Calculated properties

* Fe2CuO4 (space group P4_122): r²SCAN+U effective valence band density of states (300 K) 3.9e+20 cm^-3, spacing between the uppermost valence band and the next one of like spin 0.00 eV, magnitude of the VBM offset between spin channels 0.33 eV